Calculations on the (104) face of Ce2CdN2Se2 in P4_2/nmc with r²SCAN yield a surface ionization energy of 4.67 eV.
Calculations on C31H16BF13N2 in P1 with r2SCAN+rVV10 yield a computed smallest valence-to-conduction band separation at the same k-point of 1.62 eV.
Calculations on a native P interstitial in Sr3Al2P4 in C2/c (at the chemical potential limit most favorable to the defect) with r2SCAN with HSE06 band edges yield a formation energy (E_F = E_g/2) of 1.41 eV.
Calculations on BiAuSnTe3 in P2_1/m with r2SCAN+rVV10 shifted to the HSE06 gap yield a refractive index at 589 nm nearly parallel to a* of 5.31, a n_b(589 nm) of 6.11 and a n(589 nm) at 4° from c of 5.41.
With PBEsol, we obtain for YCu3Ga2 in Cmmm a bulk modulus B of 118 GPa.
With mBEEF, we obtain for a neutral Mg vacancy in LiMgFeO3 in C2 (36-atom cell, from the pure elements) (remark: doubtful: it includes the strain energy of another functional's geometry) a defect formation energy of 5.91 eV.
With r2SCAN+U, we obtain for CuPd3O4 in Fmmm a net magnetization of 0.00 μB per atom.
Calculations on Mg2V2O7 in P-1 with r²SCAN yield a coefficient of thermal expansion (CTE) in the a direction at room temperature of -0.3 10⁻⁶/K, a linear thermal expansion coefficient α_b at room temperature of 11.4 10⁻⁶/K and an α_c(300 K) of 25.0 10⁻⁶/K.
Calculations on Ca2Pt2Ga3Ge in Cm with r²SCAN yield a main component V_zz of the EFG tensor at Ge of 6.85 ×10²¹ V/m², a (V_xx − V_yy)/V_zz at the Ge site of 0.40, a magnitude of e²qQ/h at the Ge site of 32.5 MHz and a max. NQR freq. (Ge) of 5.34 MHz.
Calculations on Tl2Se in P-3m1 with SevenNet-0 (machine-learned potential) (remark: doubtful: it relaxed to a cell whose proportions differ from the given one's by over 8%) yield an average volume per atom of 37.1 A^3/atom.
Calculations on a neutral H interstitial in PtPd3 in I4/mmm (32-atom cell, Pd-rich) with r2SCAN+SOC (remark: doubtful: it includes the strain energy of another functional's geometry) yield a defect formation energy of 0.09 eV.
With r2SCAN with hybrid band edges, we obtain for amorphous Y0.7Si0.3O1.65 on Ga2AsSb (remark: a learned potential made the glass; this method failed its lab check) a conduction band offset (CBO, the insulator relative to the semiconductor) of 2.534 eV and a valence band offset (VBO, barrier for holes) of 3.611 eV.
Calculations on CuBeGaSe3 in Cm with r²SCAN (remark: signs depend on the cell's orientation) yield an electro-optic coefficient r13 of 0.62 pm/V, an electro-optic coefficient r42 of 0.39 pm/V, an electro-optic coefficient r23 of 0.35 pm/V and an electro-optic coefficient r51 of 0.20 pm/V.
Calculations on Ca2Ir2Sb in C2/c with r²SCAN yield a real permittivity ε′ at 633 nm of 4.8 and an imaginary part of the dielectric function at 633 nm of 14.
With r²SCAN, we obtain for Sr2PbTiO6 in P2_1/c a main component V_zz of the EFG tensor at Sr of -4.41 ×10²¹ V/m², a (V_xx − V_yy)/V_zz at the Sr site of 0.60, a magnitude of e²qQ/h at the Sr site of 32.5 MHz, a max. NQR freq. (Sr) of 5.26 MHz, a main component V_zz of the EFG tensor at Pb of 2.04 ×10²¹ V/m² and a (V_xx − V_yy)/V_zz at the Pb site of 0.41.
With r2SCAN+rVV10, we obtain for KInSe in Cmcm an electron effective mass for density of states calculations of 0.40 m0, an effective conduction band density of states (300 K) of 6.4e+18 cm^-3, a spacing of the two lowest CBs of 0.21 eV, an effective hole mass of 0.11 m0, a hole DOS mass m_dh of 0.46 m0 and a valence-band effective DOS at room temperature of 7.8e+18 cm^-3.
Calculations on F at the O position in Ta2O3(TeO3)2 in P2_1/c (Wyckoff site 4e at 0.28, 0.07, 0.91, growth conditions giving the lowest defect formation energy) with r2SCAN with HSE06 band edges (remark: further charges may be stable) yield a charge-state +1 formation energy (E_F at the VB maximum) of -2.33 eV, a charge-state 0 formation energy (E_F at the VB maximum) of 1.07 eV and a charge-state -1 formation energy (E_F at the VB maximum) of 4.98 eV.
With r²SCAN, we obtain for ScIn in P4/mmm a partial DOS of Sc 3d states at E_F per eV and Sc atom of 0.82, a partial DOS of In 5s states at E_F per eV and In atom of 0.020 and a partial DOS of In 5p states at E_F per eV and In atom of 0.17.
Calculations on LaYCu2Ge2 in P-3m1 with r²SCAN yield a main component V_zz of the EFG tensor at La of -3.31 ×10²¹ V/m², a (V_xx − V_yy)/V_zz at the La site of 0.00, a magnitude of e²qQ/h at the La site of 16.5 MHz, a max. NQR freq. (La) of 3.53 MHz, a main component V_zz of the EFG tensor at Y of -0.66 ×10²¹ V/m² and a (V_xx − V_yy)/V_zz at the Y site of 0.00.
With r2SCAN+U, we obtain for LiSrLa3FeO8 in Amm2 a computed smallest valence-to-conduction band separation at the same k-point of 1.96 eV.
Calculations on Ca4Te2SeS in P2/m with r2SCAN+rVV10 shifted to the HSE06 gap yield a computed absorption onset relative to the band gap of 0.93 eV, a direct absorption edge (α = 10 μm⁻¹) of 3.52 eV, a coefficient of direct absorption for 589 nm light of 0.00 per μm and a maximum theoretical PV efficiency for a 0.5-micrometer-thick absorber (direct absorption only) of 2.3 %.
With r²SCAN, we obtain for Cs3SrBiZrTe3 in P2_1 an E_f of -1.17 eV/atom.
Calculations on Rb3LaNp2Te6 in C2/m with r2SCAN+rVV10 yield a convex hull distance ΔE_hull of 1 meV per atom, an energy of cohesion of 4.17 eV/atom and a density of 5.75 g/cm^3.
With r2SCAN+rVV10, we obtain for Ag2SnSbSe4 in I4/mmm a CIELAB lightness of 80, a color coordinate a* of -1, a b* (CIELAB color) of 4 and a CIELAB chroma C* of 4.
With r²SCAN, we obtain for CeNdN2 in R-3m an average volume per atom of 16.6 A^3/atom.
Calculations on a dilute Ir dopant in ZrPtGe in Pnma with r²SCAN (remark: it replaces Pt; with a chemical potential of -1.44 eV for the replaced atom) yield a solution energy relative to the elemental solute of -1.10 eV.
With PBEsol, we obtain for Mg2C3 in C2/m a bulk modulus B of 115 GPa. As measured, Mg2C3 (C2/m) has a bulk modulus of 103 GPa (β, monoclinic).
Calculations on a dilute V solute in ScCo3C in Pm-3m with r²SCAN (remark: it replaces Co; with a chemical potential of 0.0 eV for the replaced atom) yield a solution energy relative to the elemental solute of -0.05 eV.
Calculations on La2Pd2GeAs in P-6m2 with r²SCAN yield a lattice parameter a of 4.369 Å, a unit-cell parameter c of 8.291 Å, a density of 7.734 g/cm^3 and a nearest-neighbor distance averaged over all atoms of 2.766 Å.
Calculations on Hf at the Ti position (site 2 of 2) in Al4Ti3C6 in R-3m (substitution level 1/12) with HSE06 yield a substitution energy of -0.21 eV.
Calculations on half-Heusler HfCoSb with r2SCAN+D4 yield an isotropic modulus of rigidity of 93.2 GPa, a tensile modulus (isotropic) of 233 GPa, an orientation-averaged Poisson's ratio of 0.251, a C11 of 307 GPa, a C12 of 80.5 GPa and a C13 of 80.5 GPa. As measured, HfCoSb (F-43m) has a Young's modulus of 192 GPa (half-Heusler, polycrystal, spark plasma sintered, PEM).
Calculations on NaCu3Ru4O12 in Im-3 with r²SCAN yield a computed band-gap energy of 0.00 eV.